Calculated properties

| Formula | Symmetry | Theory | Conventional cell volume (hexagonal axes, 30 atoms) [Å³] | Volume per atom [Å³] |
|---|---|---|---|---|
| Sc3LuO6 | R-3 | MACE-MPA-0 (machine-learned potential) | 394.9 | 13.16 |